Formula, Symmetry, Functional, Result
RbYIn₂Br₆, R3, DFT-PBEsol, "conventional cell volume (hexagonal axes, 30 atoms) 1144 Å³"
K2CdTe2, Ibam, DFT-PBE, conventional cell volume (20 atoms) 794.0 Å³
stannite-type Cu₂ZnGeSe₄, -, DFT-r2SCAN, conventional cell volume (Z = 2) 348.5 Å³
BiSbBr₆, C2, PET-MAD-S 1.6+D3(BJ) (machine-learned potential), conventional cell volume 547.8 Å³; number of formula units Z 2
CaCd₂AsP, P3̄m1, HSEsol, conventional cell volume (10 atoms) 226.2 Å³
ZnPb₃O₄, Pmm2, rVV10, conventional cell volume 154.4 Å³; number of formula units Z 1; volume per atom 19.30 Å³
Mo₃S₄SeTe, Cm, rVV10, conventional cell volume (18 atoms) 367.1 Å³
KAuCl₄, P2₁/c, PET-OMAD-S (machine-learned potential), conventional cell volume (Z = 4) 673.2 Å³
TiTaSi4, P2/c, PET-OMAD-S (machine-learned potential), conventional cell volume (12 atoms) 168.8 Å³
PdTe, Fm3̄m, r2SCAN-L, conventional cell volume (8 atoms) 175.5 Å³
AgSbO2, Pma2, rev-vdW-DF2, conventional cell volume 125.9 Å³; number of formula units Z 2
wurtzite InN, P63mc, DFT (LDA), conventional cell volume (4 atoms) 61.08 Å³
Zn₃Sb₂, Pn3̄m, PBE+D3(BJ), conventional cell volume (Z = 2) 249.6 Å³
NaAuS₂, Pmmm, DFT (LDA), conventional cell volume (4 atoms) 84.32 Å³
Cs2LiFeO4, I-4m2, DFT-r2SCAN, conventional cell volume 286.6 Å³; number of formula units Z 2; volume per atom 17.91 Å³
MgO, Fm-3m, DFT (LDA), conventional cell volume (Z = 4) 73.27 Å³
TiMo6Se8, P-1, DFT-r2SCAN, conventional cell volume (Z = 1) 312.6 Å³
LaFe4Si3O12, R-3, r2SCAN+U, conventional cell volume (hexagonal axes) 564.6 Å³; number of atoms in the cell 60
K₂BiPaO₆, Fm3̄m, DFT-r2SCAN, conventional cell volume (Z = 4) 618.8 Å³; volume per atom 15.47 Å³
BiInS₂, P2, r2SCAN+rVV10, conventional cell volume 200.1 Å³; number of atoms in the cell 8; volume per atom 25.01 Å³
InS, Fmm2, rVV10, conventional cell volume 441.3 Å³; number of formula units Z 8
Zn₄S₃Se, P3m1, DFT-PBE, conventional cell volume 168.3 Å³; number of atoms in the cell 8
SbAs, R3m, PBE0, conventional cell volume (hexagonal axes) 158.6 Å³; number of atoms in the cell 6; volume per atom 26.43 Å³
Nb₂AsP, Imm2, DFT-PBEsol, conventional cell volume 130.6 Å³; number of formula units Z 2